Q: What does r²SCAN+rVV10 give for F-43m AlAs(111)A on R-3m Bi2Se3(0001)?
A: The ideal work of separation (W<sub>sep</sub>) is 0.748 J/m2, the closest atomic contact across the interface is 2.38 Å and the interface dipole Δ is -0.474 eV.

Task: estimate the r²SCAN with spin–orbit coupling result for LaCo<sub>2</sub>As<sub>2</sub> in I4/mmm.
Answer: orbital moment μ<sub>L</sub> of Co for spins parallel to the c axis 0.045 μB and Co orbital moment for magnetization along the a axis 0.037 μB

Q: What does r2SCAN give for TaRh<sub>2</sub>Al in P4/mmm?
A: The density of states N(E) averaged over approximately E<sub>F</sub> ± 0.2 eV is 0.472 states/eV per atom, the ⟨v<sub>F</sub>⟩ is 6.287 10⁵ m/s, the polycrystalline shear modulus in the Voigt-Reuss-Hill approximation is 116.3 GPa, the E<sub>VRH</sub> is 299.7 GPa, the C<sub>11</sub> is 412.0 GPa and the C<sub>12</sub> is 131.2 GPa.

Q: What does PBEsol give for Li2TiN2 in P-3m1?
A: The mean atomic volume is 8.7 Å³/atom.

Q: What does PBE0 give for Hf on Al's site next to N on O's site in theta-Al2O3 in C2/m (remark: the host may rearrange around Hf_Al–N_O(+3))?
A: The binding energy (Hf<sub>Al</sub><sup>•</sup> + N<sub>O</sub><sup>••</sup> → (Hf<sub>Al</sub>–N<sub>O</sub>)<sup>•••</sup>, energy cost of separating the pair) is -1.18 eV.

Q: What does r2SCAN give for LaIrAl in Pnma?
A: The R at λ = 450 nm is 50 %, the R at λ = 550 nm is 50 %, the R at λ = 633 nm is 52 % and the R at λ = 650 nm is 53 %.

Q: What does r2SCAN give for Nd<sub>2</sub>ScSi<sub>2</sub> in P4/mbm?
A: The average interband dielectric loss factor ε″ over the 800–2500 nm band is 23.

Q: What does r2SCAN give for BiMg<sub>2</sub>ZrO<sub>6</sub> in R3?
A: The phonon free energy at 50 K is 62 meV per atom, the phonon free energy at 100 K is 61 meV per atom, the phonon free energy at 200 K is 53 meV per atom, the phonon free energy at 298 K is 37 meV per atom, the phonon free energy at 600 K is -48 meV per atom and the phonon free energy at 1000 K is -217 meV per atom.

Q: What does r2SCAN give for La2Mg6Ge3 in P-62m?
A: The calculated electronic band gap is 0.00 eV.

Task: estimate the r2SCAN result for Pb<sub>4</sub>Cd<sub>2</sub>S<sub>3</sub>Se<sub>3</sub> in C2/m (uniaxial strain ε = +2.25% along [010]).
Answer: lowest ω<sub>opt</sub>(Γ) (< 0 if imaginary) -35.38 cm^-1

Task: estimate the r²SCAN+U result for Y<sub>4</sub>CoCr<sub>3</sub>O<sub>12</sub> in P-1.
Answer: energy above the convex hull 4 meV per atom and volumetric mass density 5.86 g/cm^3

Task: estimate the r2SCAN result for LiCuZrSeS<sub>2</sub> in Cmcm.
Answer: DOS effective mass m<sub>d</sub>* of the conduction band 2.5 m_e, effective density of states in the conduction band at room temperature 1e+20 cm⁻³, gap to the next-higher conduction band 0.00 eV, m<sub>h</sub>* 0.48 m_e, DOS effective mass m*<sub>DOS</sub> (holes) 0.91 m_e and effective density of states in the valence band at room temperature 2.2e+19 cm⁻³

Task: estimate the HSE06 with spin–orbit coupling result for InAlSb<sub>2</sub> in R3m.
Answer: 600 K thermoelectric power (TEP) without doping -336 μV K⁻¹ and 900 K thermoelectric power (TEP) without doping -246 μV K⁻¹

Q: What does r2SCAN give for VMnSb in F-43m?
A: The occupation n_5p per Sb atom is 4.0 and the E<sub>F</sub>-referenced center of mass of the occupied Sb 5p partial DOS is -3.66 eV.

Q: What does HSE06 give for YMn2Al2C in P4/mmm, tetragonal (remark: doubtful: the cell isn't fully relaxed)?
A: The magnetization M is 0.89 Bohr magnetons per atom.

Q: What does HSE06 give for a (100)-oriented germanium diselenide surface in Ibam (Se termination above Ge, from the bulk band edges)?
A: The conduction band minimum below the vacuum level is 4.54 eV.

Task: estimate the HSE06 result for Zr<sub>3</sub>TiNb<sub>4</sub>O<sub>12</sub>N<sub>4</sub> in P1.
Answer: magnetization M 0.00 Bohr magnetons per atom

Q: What does r2SCAN give for In<sub>3</sub>Sb<sub>5</sub>O<sub>12</sub> in I-43m?
A: The calculated minimum direct band gap with spin-orbit coupling is 2.95 eV.

Task: estimate the r²SCAN+U result for zircon-type neodymium chromate(V).
Answer: occupation n_5d per Nd atom 1.1, centre of gravity of the occupied Nd 5d states with respect to the top of the valence band -4.65 eV, occupation n_3d per Cr atom 3.9, centre of gravity of the occupied Cr 3d states with respect to the top of the valence band -5.08 eV, occupation n_2p per O atom 4.8 and centre of gravity of the occupied O 2p states with respect to the top of the valence band -4.06 eV

Q: What does r2SCAN give for cadmium selenite in Pnma (T = 600 K)?
A: The frequency below which phonons contribute 50% of κ<sub>L</sub> in 100 nm grains is 64 cm^-1 and the frequency below which phonons contribute 90% of κ<sub>L</sub> in 100 nm grains is 186 cm^-1.

Task: estimate the HSE06 result for CsSnSbBr<sub>6</sub> in P312.
Answer: effective mass of electrons 0.68 m_e

Q: What does r²SCAN+rVV10 give for RbTlCuCl<sub>4</sub> in P2<sub>1</sub>/m?
A: The calculated electronic band gap is 0.44 eV.

Task: estimate the r2SCAN result for MgTiCuIn in P4mm.
Answer: ρλ figure of merit along the worst transport axis 23.0 ×10⁻¹⁶ Ω m² and transport spin polarization -30 %

Q: What does r2SCAN give for V<sub>3</sub>Mn<sub>4</sub>Ge in Pmmm?
A: The occupation n_3d per V atom is 3.9, the E<sub>F</sub>-referenced center of mass of the occupied V 3d partial DOS is -1.94 eV, the occupation n_3d per Mn atom is 5.8, the E<sub>F</sub>-referenced center of mass of the occupied Mn 3d partial DOS is -2.67 eV, the occupation n_4s per Ge atom is 1.5 and the E<sub>F</sub>-referenced center of mass of the occupied Ge 4s partial DOS is -9.59 eV.

Q: What does r2SCAN give for SrYPd2P2 in P-3m1 (remark: metallic, and in good metals electrons carry most of the heat)?
A: The K/μ is 2.20, the longitudinal wave velocity is 5.06 km/s, the sound velocity v<sub>T</sub> (shear mode) is 2.70 km/s, the average sound velocity is 3.01 km/s, the characteristic Debye temperature Θ is 328 K and the amorphous limit of the lattice thermal conductivity is 0.78 W/(m K).

Task: estimate the r2SCAN result for MgZn<sub>3</sub>O<sub>4</sub> in Cm.
Answer: mean atomic volume 11.8 Å³/atom

Task: estimate the LDA result for Sr6AgN in C2/m, monoclinic.
Answer: mean atomic volume 34.9 Å³/atom

Q: What does LDA give for a neutral Ba monovacancy (V<sub>Ba</sub>) (9-fold site) in Ba<sub>8</sub>Bi<sub>5</sub>Se in I-4 (28-site supercell)?
A: The density of states N(E) averaged over approximately E<sub>F</sub> ± 0.4 eV is 0.759 states/eV per atom.

Q: What does r²SCAN+rVV10 shifted to the HSE06 gap give for GdYI6 in C2?
A: The refractive index at 589 nm normal to the ab plane is 2.12, the refractive index n<sub>a</sub> at 589 nm is 2.16 and the RI at 589 nm (along b) is 2.16.

Task: estimate the r²SCAN+rVV10 result for Ba3LaBiS6 in R-3c.
Answer: frequency of the highest phonon mode 297 cm^-1, arithmetic mean of the phonon frequencies 144 cm^-1, θ<sub>D</sub> (from mean phonon frequency) 275 K, largest phonon DOS gap 0 cm^-1, zero-point vibrational energy 26.7 meV per atom and constant-volume specific heat (Cv, 298 K) 0.275 J/(g K)

Q: What does r²SCAN+rVV10 give for Rb<sub>2</sub>TeI<sub>4</sub>Br<sub>2</sub> in C2/m?
A: The effective mass of electrons is 0.40 m_e.

Task: estimate the AM05 result for Mn<sub>2</sub>NiZnC in P4/mmm (spin-parallel state).
Answer: calculated electronic band gap 0.00 eV